Q: What does r²SCAN give for the (110) surface of Ca4MgAu (F-43m) (ending in 5 Ca over Au and, on the other side, ending in Mg over Ca6Mg2Au2)?
A: The mean surface energy is 0.66 J/m² and the mean tensile surface stress averaged over directions is 0.2 N/m.